First-principles data

SrCo3O4 (Pm-3m)
functional: r²SCAN+rVV10
remark: another spin order may be lower
magnetic moment per formula unit: 9.00 μB

orthorhombic NdPO₄ (C222)
functional: DFT-r2SCAN
remark: 4f moments left out
total magnetic moment per formula unit: 0.00 μB

cubic PbRuO₃ (Pm3̄m)
functional: rSCAN
remark: another spin order may be lower
magnetic moment: 2.14 μB/formula unit

monoclinic Ni₆CdZnB₄ (Cm)
functional: DFT-r2SCAN
magnetic moment: 0.00 μB per formula unit

hexagonal Zn₂Mo₃O₈ (P6₃mc)
functional: DFT-HSE06
total magnetic moment: 0.00 μB/formula unit

trigonal Ni₃AgCu₂ (P3m1)
functional: mBEEF
remark: another spin order may be lower
magnetic moment: 2.02 μB per formula unit

MnCr2N3 (P6322)
functional: DFT-r2SCAN
net moment per formula unit: 1.00 μB

V6O11 (P-1)
functional: r²SCAN+U
total magnetic moment: 8.00 μB/formula unit

orthorhombic Y₂ZrO₅ (Pnma)
functional: r²SCAN+rVV10
net moment: 0.00 μB/formula unit

hexagonal EuAgBi (P6₃mc)
functional: PBEsol+SOC
magnetic moment: 6.98 μB/formula unit

Y6Ni2Te (Immm)
functional: DFT-r2SCAN
net moment per formula unit: 0.00 μB

GaAl7Sb8 (P3m1)
functional: DFT-r2SCAN
magnetic moment per formula unit: 0.00 μB